La6CdInC2 (P4/mmm, #123)
functional: AM05
unit cell volume: 279.0 Å³
number of formula units Z: 1

WMoN (I-4m2, #119)
functional: DFT-PBEsol
unit cell volume: 142.3 Å³
number of atoms in the cell: 12
volume per atom: 11.86 Å³

Cd4Zn3S5Te2 (R3m, #160)
functional: PET-OMat-S+D3(BJ) (machine-learned potential)
unit cell volume (hexagonal axes): 1048 Å³
number of formula units Z: 3
volume per atom: 24.96 Å³

Zr6CoSe2 (P-62m, #189)
functional: DFT-PBEsol
unit cell volume: 168.5 Å³
number of atoms in the cell: 9

SnPb3S4 (Cmmm)
functional: DFT-r2SCAN
unit cell volume: 415.2 Å³
number of atoms in the cell: 16

AgBS2 (I-42d, #122)
functional: DFT-r2SCAN
unit cell volume: 258.2 Å³
number of atoms in the cell: 16
volume per atom: 16.14 Å³

Pt3Cd3Ga2 (Pm, #6)
functional: PET-OMat-S (machine-learned potential)
unit cell volume (8 atoms): 159.4 Å³

Mg3Pd (P63/mmc)
functional: DFT-PBEsol
unit cell volume: 153.6 Å³
number of formula units Z: 2

TlScO2 (R-3m, #166)
functional: PET-OMat-S (machine-learned potential)
unit cell volume (hexagonal axes, Z = 3): 180.5 Å³

LaOSe (Cmce, #64)
functional: DFT-r2SCAN
unit cell volume: 504.2 Å³
number of atoms in the cell: 24

LiTaTeO6 (P2_1, #4)
functional: DFT-r2SCAN
unit cell volume (Z = 2): 203.9 Å³

Zr2MnFe3 (P6_3/mmc, #194)
functional: DFT-r2SCAN
unit cell volume (Z = 2): 183.1 Å³

FeSc2TiO5N (P-6m2, #187)
functional: r²SCAN+U
unit cell volume (10 atoms): 113.3 Å³
volume per atom: 11.33 Å³

Nb8Cd (I4/mmm, #139)
functional: r²SCAN+D3(BJ)-ATM
unit cell volume: 325.9 Å³
number of formula units Z: 2
volume per atom: 18.11 Å³

ilmenite-type ZnGeO3 (R-3)
functional: DFT-PBEsol
unit cell volume (hexagonal axes): 297.3 Å³
number of atoms in the cell: 30
volume per atom: 9.909 Å³

V2MoGe2 (P4/mbm, #127)
functional: DFT-PBEsol
unit cell volume: 141.8 Å³
number of formula units Z: 2